DFT results

With DFT-r2SCAN, we obtain for Cs2Sn2O3 [I213] a cell volume (Z = 4) of 733.3 Å³.
With SOGGA, we obtain for tetragonal AlGa2InSb4 [I-4, No. 82] a cell volume of 477.1 Å³ and a number of atoms in the cell of 16.
Calculations on Hf2TiGeO8 [Cmm2] with PET-OMat-S (machine-learned potential) yield a unit-cell volume of 275.0 Å³, a number of atoms in the cell of 24 and a volume per atom of 11.46 Å³.
Calculations on monoclinic AlCuAg [P2_1/m, No. 11] with EAM (force field) yield a unit cell volume (6 atoms) of 93.05 Å³.
With DFT-PBEsol, we obtain for monoclinic NbZrCN [P2_1/m, No. 11] a cell volume V (8 atoms) of 91.85 Å³.
With r²SCAN+rVV10, we obtain for MnCo2As2 [P21/m] a cell volume of 136.3 Å³, a number of formula units Z of 2 and a volume per atom of 13.63 Å³.
Calculations on monoclinic potassium hydroxide [P2_1/c, No. 14] with LAK yield a cell volume V of 163.4 Å³, a number of formula units Z of 4 and a volume per atom of 13.62 Å³.
Calculations on tetragonal PbTlHf [P4/nmm, No. 129] with DFT-r2SCAN yield a cell volume V (6 atoms) of 154.2 Å³.
Calculations on orthorhombic AuCuPdZr [Pmn2_1, No. 31] with DFT-r2SCAN yield a unit cell volume (Z = 2) of 129.7 Å³.
With DFT-r2SCAN, we obtain for monoclinic HfLa2N3 [C2/m, No. 12] a cell volume (Z = 4) of 375.1 Å³.
With DFT-r2SCAN, we obtain for tetragonal Pd5ZrGe [P4/mmm, No. 123] a conventional cell volume (7 atoms) of 112.9 Å³.
Calculations on tetragonal InAgAuPd [P4_2/mmc, No. 131] with OFR2 yield a volume of the conventional unit cell (8 atoms) of 136.3 Å³.
Calculations on tetragonal Al2PdIr [P4/mmm, No. 123] with DFT-r2SCAN yield a cell volume of 55.48 Å³ and a number of formula units Z of 1.
Calculations on SrTcBr6 [C2/m] with r²SCAN+rVV10 yield a cell volume V of 504.3 Å³, a number of formula units Z of 2 and a volume per atom of 31.52 Å³.
Calculations on tetragonal Bi3Sm8O9 [I-4m2, No. 119] with r²SCAN+rVV10 yield a cell volume (Z = 2) of 804.0 Å³.
With DFT (LDA), we obtain for trigonal Al3InN4 [P3m1, No. 156] a volume of the conventional unit cell of 91.15 Å³ and a number of formula units Z of 1.